According to DFT-r2SCAN, YInGaAlAs4 (Pm) has a cell volume (Z = 1) of 214.2 Å³ and a volume per atom of 26.77 Å³.
According to r2SCAN+U, NiCr2GeO6 (Pnma) has a cell volume of 422.0 Å³ and a number of atoms in the cell of 40.
At the DFT-r2SCAN level, TaNbO5 (tantalum niobium oxide) (Pnma) shows a cell volume of 500.4 Å³, a number of formula units Z of 4 and a volume per atom of 17.87 Å³.
According to DFT (LDA), Ag14Sb12O37 (R3) has a cell volume (hexagonal axes) of 2440 Å³ and a number of formula units Z of 3.
According to r2SCAN+U, NaUICl4 (C2/m) has a cell volume of 1067 Å³ and a number of formula units Z of 4.
At the MACE-MPA-0 (machine-learned potential) level, SrCa3O4 (C2/m) shows a cell volume of 239.7 Å³, a number of atoms in the cell of 16 and a volume per atom of 14.98 Å³.
At the DFT-r2SCAN level, Ta3Co2Si (tantalum cobalt silicide) (Fd-3m) shows a cell volume (96 atoms) of 1367 Å³.
At the DFT-r2SCAN level, CuAu3 intermetallic (Pm-3m) shows a cell volume (4 atoms) of 64.48 Å³ and a volume per atom of 16.12 Å³.
At the DFT-r2SCAN level, Sr2Al3 (Cmcm) shows a cell volume of 594.3 Å³ and a number of formula units Z of 4.
According to DFT-r2SCAN, LaMnRuAs2 (I-4m2) has a cell volume of 194.0 Å³, a number of formula units Z of 2 and a volume per atom of 19.40 Å³.
According to DFT-r2SCAN, TiNb3Cr8 intermetallic (P3m1) has a cell volume (Z = 1) of 164.2 Å³ and a volume per atom of 13.68 Å³.
According to DFT (LDA), β-Ga2Se3 (Cc) has a cell volume of 477.3 Å³ and a number of formula units Z of 4.
At the DFT-PBEsol level, Bi (Fm-3m) shows a cell volume (4 atoms) of 120.6 Å³.
According to GFN1-xTB (tight binding), ZrTi3N4 (zirconium titanium nitride) (Cmmm) has a cell volume of 149.4 Å³ and a number of atoms in the cell of 16.
At the DFT-HSE06 level, TaAg5 intermetallic (C2/m) shows a cell volume of 209.5 Å³ and a number of atoms in the cell of 12.
According to DFT-HSE06, Cd5MgS4Se2 (P-3m1) has a cell volume of 248.7 Å³ and a number of atoms in the cell of 12.
At the DFT-PBEsol level, V2W3O12 (Pbcn) shows a cell volume (68 atoms) of 1132 Å³ and a volume per atom of 16.64 Å³.
At the SevenNet-0 (machine-learned potential) level, CSi2O6 (C222) shows a cell volume of 213.4 Å³, a number of atoms in the cell of 18 and a volume per atom of 11.86 Å³.
According to r2SCAN+rVV10, tetradymite-type Bi2TeSe2 has a cell volume (hexagonal axes, Z = 3) of 465.8 Å³.
At the DFT-r2SCAN level, Na2MgF4 (sodium magnesium fluoride) (I4/mmm) shows a cell volume (14 atoms) of 173.5 Å³.
According to BEEF-vdW, TiNbSi4 (titanium niobium silicide) (F222) has a cell volume (Z = 4) of 344.4 Å³.
According to DFT-r2SCAN, Hf4WC5 (hafnium tungsten carbide) (P63/mmc) has a cell volume of 238.8 Å³ and a number of formula units Z of 2.
At the DFT-r2SCAN level, TaMnRu6 intermetallic (P4/mmm) (remark: doubtful) shows a cell volume (8 atoms) of 113.0 Å³.
According to DFT-r2SCAN, NaAg3TiTe4 (sodium silver titanium telluride) (P-43m) has a cell volume (9 atoms) of 285.2 Å³.